{"compound": "iron monosilicide", "space_group": "Pm3̄m", "system": "+3% biaxial strain in the (001) plane, other dimensions held", "method": "DFT-PBEsol", "remark": "doubtful", "DOS within ~0.2 eV of EF [states/eV per atom]": 0.380, "mean carrier speed at the Fermi energy [10⁵ m/s]": 1.749}
{"compound": "InZr₄GeN₂", "space_group": "P6̄m2", "method": "DFT-PBEsol", "stiffness matrix element C33 [GPa]": 243.3, "stiffness matrix element C44 [GPa]": 102.8, "ν (Hill average)": 0.276, "longitudinal sound velocity vl (polycrystalline) [km/s]": 5.967, "vt (polycrystal) [km/s]": 3.320, "elastic Debye temperature θD [K]": 434.5}
{"compound": "AlBiS₂", "space_group": "P3m1", "method": "r²SCAN+rVV10", "layer thickness between outermost atomic planes [Å]": 5.11, "lattice strain on going from bulk to free-standing monolayer [%]": 0.8, "interlayer d-spacing of the bulk [Å]": 8.05, "shortest interatomic distance between layers [Å]": 3.47}
{"compound": "Ruddlesden-Popper Sr2TiO4", "space_group": "I4/mmm", "system": "Ti on Sr's site, in the growth that favours it most", "method": "r²SCAN with HSE06 band edges", "remark": "further charges may be stable", "formation energy in the +2 charge state with the Fermi level at the valence band maximum [eV]": -4.88, "formation energy in the +1 charge state with the Fermi level at the valence band maximum [eV]": -1.50}
{"compound": "Ca₅SrS₆", "space_group": "C2/m", "system": "holes", "method": "r²SCAN + spin-orbit coupling", "thermopower at 300 K for a doping level of 1e+18 cm⁻³ [uV/K]": 530, "thermopower at 300 K for a doping level of 1e+19 cm⁻³ [uV/K]": 334, "thermopower at 300 K for a doping level of 1e+20 cm⁻³ [uV/K]": 161, "thermopower at 300 K for a doping level of 1e+21 cm⁻³ [uV/K]": 59}
{"compound": "Ti₂HfSr₃O₉", "space_group": "P3̄m1", "method": "DFT-HSE06", "calculated E_gap [eV]": 3.79}
{"compound": "CdPb₄S₅", "space_group": "R3̄m", "method": "DFT-PBEsol", "harmonic mean of the directional hole effective masses [m₀]": 0.223, "VRH shear modulus G [GPa]": 27.02, "isotropic Young's modulus in the Voigt–Reuss–Hill (VRH) scheme [GPa]": 71.09, "stiffness matrix element C11 [GPa]": 95.36, "stiffness matrix element C12 [GPa]": 47.62}
{"compound": "WBa₂O₅", "space_group": "Pnma", "method": "r²SCAN shifted to the HSE06 gap", "long-wavelength refractive index": 2.07, "high-frequency dielectric constant": 4.30, "refractive index at a wavelength of 589 nm": 2.12, "optical birefringence (λ → ∞)": 0.033, "birefringence Δn at 589 nm": 0.037, "constringence": 29}
{"compound": "Sr₂TeF₂", "space_group": "I4/mmm", "system": "substitutional bromine impurity at the tellurium site", "method": "DFT-HSE06", "(0/+) charge transition level above the VBM [eV]": 2.97, "(0/+) charge transition level below the CBM [eV]": 0.15}
{"compound": "Cs₂PtC₄N₄", "space_group": "Imma", "method": "DFT-HSE06", "calculated E_gap [eV]": 3.99}
{"compound": "Hg₂PbSrF₈", "space_group": "I4̄m2", "method": "DFT-r2SCAN", "average volume per atom [Å³ per atom]": 15.4}
{"compound": "TaTi2N3", "space_group": "P63mc", "method": "DFT-PBEsol", "remark": "without LO-TO splitting", "highest Γ-point phonon frequency [cm-1]": 595}